Simulation summary

Ru2CoNiGe4 (Cm, No. 8), (0 1 0) facet, 5.6 Å thick film | HSEsol (remark: doubtful: it includes the strain energy of another functional's geometry) | surface formation energy: 1.93 J/m²
Sr3CuFe2O8 (Pmmm), (010) surface, ending in Sr3O3 over CuFe2O5 | r²SCAN | work function Φ: 2.71 eV
Ca2YNbO6 (P2_1/c, No. 14), (0 1 0) facet | r²SCAN | surface formation energy: 1.22 J/m²
MgWNi14 (P4/mmm) | r²SCAN | density of electronic states at εF: 0.92 per eV per atom
Sr2ZnFeO6 (Fm-3m) | r2SCAN+U (remark: metallic, and in good metals electrons carry most of the heat) | bulk-to-shear modulus ratio: 2.04 | speed of sound (longitudinal): 6.38 km/s | transverse speed of sound: 3.48 km/s | Debye velocity: 3.88 km/s | Debye characteristic temperature: 510 K | minimum lattice thermal conductivity κ_min: 1.4 W/(m K)
Fe3Ge (P6_3/mmc, No. 194), (10-10) facet | r²SCAN | surface formation energy: 1.79 J/m²
Ba2Zn2ClF7 (P21/m) | r²SCAN | phonon free energy at 50 K: 38 meV/atom | phonon free energy at 100 K: 35 meV/atom | phonon free energy at 200 K: 18 meV/atom | phonon free energy at 298 K: -9 meV/atom | phonon free energy at 600 K: -132 meV/atom | phonon free energy at 1000 K: -354 meV/atom
Hf4Co2In5 (P2/m, No. 10) | r²SCAN | hafnium 5d density of states at the Fermi energy per eV per hafnium atom: 0.40 | cobalt 3d density of states at the Fermi energy per eV per cobalt atom: 0.24 | indium 5s density of states at the Fermi energy per eV per indium atom: 0.015 | indium 5p density of states at the Fermi energy per eV per indium atom: 0.15
Sr3Zn8 (Immm, No. 71) | r²SCAN | bulk modulus B0: 46 GPa
yellow-phase CsSnI3 (Pnma) | r2SCAN+rVV10 | elastic shear modulus: 8.0 GPa | elastic modulus (E): 20.5 GPa | transverse contraction ratio: 0.29 | ρ_calc: 4.84 g/cm^3 | K: 16.1 GPa | universal anisotropy index (5G_V/GR + KV/KR − 6): 0.41
Cu3AgAu4 (Pmma, No. 51) | r²SCAN | interband part of Im ε(ω) at a photon energy of 0.5 eV: 75 | interband part of Im ε(ω) at a photon energy of 0.75 eV: 27 | interband part of Im ε(ω) at a photon energy of 1 eV: 15 | interband part of Im ε(ω) at a photon energy of 1.25 eV: 7.3 | interband part of Im ε(ω) at a photon energy of 1.5 eV: 4.4 | interband part of Im ε(ω) at a photon energy of 2 eV: 8.6
MgRh3In2 (P-3m1, No. 164), (10-10) facet, 3.9 Å thick film | r²SCAN | avg. NN distance rNN: 2.646 Å | extent of the slab's atomic coordinates along the surface normal: 2.829 Å | minimum interatomic distance: 2.622 Å
ZnSe2O5 (C2/c, No. 15) | r²SCAN | E_above_hull: 7 meV/atom | cohesive energy (E_coh): 3.60 eV/atom | ρ_calc: 4.70 g/cm^3
V2Pt3S4Se6 (P3m1, No. 156), under biaxial strain of -0.75% in the (0001) plane | r2SCAN+D3(BJ) | strain component in the direction normal to (0001): 1.425 %
La2ScZrN4 (P2/m, No. 10) | r²SCAN | average surface energy of the equilibrium crystal shape: 0.85 J/m² | flatness of the Wulff polyhedron: 1 | elongation of the equilibrium morphology: 1.04 | degree of sphericity of the equilibrium crystal habit: 0.81 | 5 nm particle formation energy: -1.617 eV/atom
Au2SeBr6 (C2/c, No. 15) | r2SCAN+rVV10 | E_above_hull: 88 meV/atom | cohesive energy (E_coh): 2.22 eV/atom | ρ_calc: 5.90 g/cm^3 | SOC-corrected formation energy: -0.070 eV/atom